Computed values

We ran DFT (r2SCAN) on Ba2NiPt4Sb3 (P-4m2) and found that its sizes of spin moments (with spin-orbit coupling, Ni) is 1.00 μB.
When WMnLa3O6S3 (#176) is calculated with DFT (r2SCAN), the sizes of spin moments (with spin-orbit coupling, Mn) is 3.50 μB.
When the magnesium manganese telluride Mg3MnTe4 (#31) is calculated with r2SCAN+rVV10, the sizes of spin moments (with spin-orbit coupling, Mn) is 4.41 μB.
When Nb2WMn (Fm-3m) is calculated with DFT (r2SCAN), the sizes of spin moments (with spin-orbit coupling, Mn) is 2.69 μB.
When the rubidium copper tin chloride RbCu2SnCl8 (#2) is calculated with r2SCAN+rVV10, the sizes of spin moments (with spin-orbit coupling, Cu) is 0.34 μB.
We ran DFT (r2SCAN) on the Ta-Nb-Cr-Fe compound TaNbCrFe (#99) and found that its sizes of spin moments (with spin-orbit coupling, Ta) is 0.27 μB, its sizes of spin moments (with spin-orbit coupling, Nb) is 0.33 μB, its sizes of spin moments (with spin-orbit coupling, Cr) is 0.45 μB, its sizes of spin moments (with spin-orbit coupling, Fe) is 1.68 μB and its net spin moment (with spin-orbit coupling) is 1.07 μB per formula unit.
We ran DFT (r2SCAN) on the strontium nickel plutonium sulfide SrNiPuS3 (#63) and found that its sizes of spin moments (with spin-orbit coupling, Ni) is 0.64 μB, its sizes of spin moments (with spin-orbit coupling, Pu) is 4.26 μB and its net spin moment (with spin-orbit coupling) is 3.85 μB per formula unit.
When the Eu-Au-Al compound EuAuAl6 (#123) is calculated with DFT (r2SCAN), the sizes of spin moments (with spin-orbit coupling, Eu) is 6.81 μB.